First-principles data

N2H8AtCl [F-43m, cubic]
functional: r²SCAN+D4
mean electronic relative permittivity: 3.156
long-wavelength refractive index (mean over directions): 1.776
birefringence (extraordinary less ordinary index): 0.000

SbAsN6 [R3]
functional: DFT-r2SCAN
remark: doubtful
mean electronic relative permittivity: 8.872
long-wavelength refractive index (mean over directions): 2.978

rubidium calcium magnesium arsenide (Rb2CaMgAs2) [P-4m2, tetragonal]
functional: N12
remark: doubtful
mean electronic relative permittivity: 6.879
long-wavelength refractive index (mean over directions): 2.623

Mg2CaAsP [P3m1, trigonal], (1+1) SL
functional: DFT-PBEsol
mean electronic relative permittivity: 8.644
mean lattice thermal conductivity at 300 K: 5.285 W/(m K)
lattice thermal conductivity across the c axis at 300 K: 5.620 W/(m K)
lattice thermal conductivity along the c axis at 300 K: 4.616 W/(m K)
mean lattice thermal conductivity at 300 K with a single isotope of each element: 5.356 W/(m K)
long-wavelength refractive index (mean over directions): 2.940

K6OTe2 [Fm-3m, cubic]
functional: N12
remark: doubtful
mean electronic relative permittivity: 4.245
long-wavelength refractive index (mean over directions): 2.060

ZrSrAsPO8 [Cm, monoclinic]
functional: DFT-r2SCAN
mean electronic relative permittivity: 3.013
long-wavelength refractive index (mean over directions): 1.736

rubidium silver rhodium fluoride (Rb2AgRhF6) [Fm-3m, cubic], using the Cs2AgRhF6 cell parameters
functional: DFT-PBEsol
remark: doubtful
mean electronic relative permittivity: 3.336
long-wavelength refractive index (mean over directions): 1.826

GaAl3Sb2As2 [Pmm2]
functional: r²SCAN+D4
remark: doubtful
mean electronic relative permittivity: 10.25
long-wavelength refractive index (mean over directions): 3.201

ordered Cd0.5Zn0.5S0.75Se0.25 [Amm2, orthorhombic]
functional: DFT-r2SCAN
mean electronic relative permittivity: 5.756
long-wavelength refractive index (mean over directions): 2.399

SrGeN2O8 [C2/m, monoclinic]
functional: r²SCAN+D3(BJ)-ATM
mean electronic relative permittivity: 3.303
long-wavelength refractive index (mean over directions): 1.817

PbCsSbBr6 [P312, trigonal]
functional: PBEsol+D3(BJ)
mean electronic relative permittivity: 3.599
long-wavelength refractive index (mean over directions): 1.897
birefringence (extraordinary less ordinary index): -0.250

ScAsSe3 [P2_1/m, monoclinic]
functional: DFT-PBEsol
remark: doubtful
mean electronic relative permittivity: 15.41
long-wavelength refractive index (mean over directions): 3.926

Cu2ZnSiS4 [Pmn21], +2.25% uniaxial strain along [001]
functional: r²SCAN+D3(BJ)-ATM
mean electronic relative permittivity: 6.716
long-wavelength refractive index (mean over directions): 2.592

Cd2ZnC3N6 [C2/m, monoclinic]
functional: r²SCAN+D3(BJ)-ATM
mean electronic relative permittivity: 4.276
long-wavelength refractive index (mean over directions): 2.068

AgSrSCl [P4/nmm, tetragonal]
functional: AK13
mean electronic relative permittivity: 4.405
long-wavelength refractive index (mean over directions): 2.099

strontium lead vanadium oxide (SrPbV2O8) [P-3, trigonal], using the SrGeV2O8 cell parameters
functional: LDA+U
mean electronic relative permittivity: 4.514
long-wavelength refractive index (mean over directions): 2.125
birefringence (extraordinary less ordinary index): -0.008